Calculated properties

B1 cerium monotelluride (CeTe) was studied in r2SCAN+rVV10, where its energy above hull equals 0.0 meV/atom, its cohesive energy equals 5.11 eV/atom, its states at Fermi level equals 1.01 per eV per atom, its unenhanced Sommerfeld coefficient equals 4.76 mJ/(mol K²), its density equals 6.76 g/cm³ and its formation energy with spin-orbit coupling equals -1.635 eV/atom. As measured, it has a formation enthalpy of -72 kcal/mol (298 K). Within r2SCAN meta-GGA, MgPd4Ga2Al (R-3m, #166) is found to have an energy above hull of 19 meV/atom, a cohesive energy of 4.15 eV/atom, a states at Fermi level of 0.30 per eV per atom, an unenhanced Sommerfeld coefficient of 5.68 mJ/(mol K²) and a density of 8.73 g/cm³. Sr2AgIn5 (Cmcm, #63) was studied in r2SCAN meta-GGA, where its energy above hull equals 56 meV/atom, its cohesive energy equals 2.74 eV/atom, its states at Fermi level equals 0.39 per eV per atom, its unenhanced Sommerfeld coefficient equals 7.28 mJ/(mol K²) and its density equals 6.27 g/cm³. Within r2SCAN meta-GGA, Ac6OsO12 (R-3, #148) is found to have an isochoric heat capacity (50 K) of 103 J/(mol K), an isochoric heat capacity (100 K) of 209 J/(mol K), an isochoric heat capacity (200 K) of 342 J/(mol K), an isochoric heat capacity (298 K) of 401 J/(mol K), an isochoric heat capacity (600 K) of 452 J/(mol K) and an isochoric heat capacity (1000 K) of 466 J/(mol K). Ti2Fe2RhPdAl2 (P-4m2, #115) was studied in PBEsol+DMFT, where its electronic heat capacity coefficient γ equals 14.272 mJ/(mol K²). Within r2SCAN meta-GGA, Sn2GeSiO8 (C2/m, #12) is found to have a lowest optical phonon at the zone centre (negative if imaginary) of 128.5 cm⁻¹, a mean linear thermal expansion coefficient at 300 K of 4.175 10⁻⁶/K, a mean Grüneisen parameter at 300 K of 1.086, a heat capacity at constant pressure at 300 K of 207.4 J/(mol K) and an entropy at 298.15 K of 171.2 J/(mol K). Within PBEsol+DMFT, BaRuIrGe2(1 0 0) (I-4m2, #119) (d_slab = 4.3 Å) is found to have an electronic heat capacity coefficient γ of 16.765 mJ/(mol K²). Within r2SCAN, harmonic, CoB (cobalt monoboride) (Pnma, #62) is found to have a ratio of the lowest phonon gap's upper edge to its lower (1 if there is no gap) by r2SCAN of 1.31, a zero-point energy by r2SCAN of 77.7 meV per atom and a vibrational entropy at 298 K by r2SCAN of 29.6 J/(mol K). In experiments on it, the standard entropy is 30.5 J/(mol K) (B27, 298 K). CdZnAsCl (R3m, #160) was studied in r2SCAN+rVV10, where its energy above hull equals 85 meV/atom, its cohesive energy equals 2.41 eV/atom, its states at Fermi level equals 0.06 per eV per atom, its unenhanced Sommerfeld coefficient equals 0.60 mJ/(mol K²) and its density equals 4.69 g/cm³. Within r2SCAN meta-GGA, HfZr2Ni4Bi2Sb2 (I-42m) is found to have an isochoric heat capacity (50 K) of 79 J/(mol K), an isochoric heat capacity (100 K) of 179 J/(mol K), an isochoric heat capacity (200 K) of 244 J/(mol K), an isochoric heat capacity (298 K) of 260 J/(mol K), an isochoric heat capacity (600 K) of 271 J/(mol K) and an isochoric heat capacity (1000 K) of 273 J/(mol K). Ta2FeSi2 (C2/m) was studied in r2SCAN meta-GGA, where its energy above hull equals 56 meV/atom, its cohesive energy equals 6.48 eV/atom, its states at Fermi level equals 0.43 per eV per atom, its unenhanced Sommerfeld coefficient equals 5.05 mJ/(mol K²), its density equals 11.23 g/cm³ and its formation energy with spin-orbit coupling equals -0.496 eV/atom. Ba3Mg3In8 (Immm, #71) was studied in r2SCAN meta-GGA, where its energy above hull equals 30 meV/atom, its cohesive energy equals 2.65 eV/atom, its states at Fermi level equals 0.30 per eV per atom, its unenhanced Sommerfeld coefficient equals 9.8 mJ/(mol K²) and its density equals 5.69 g/cm³.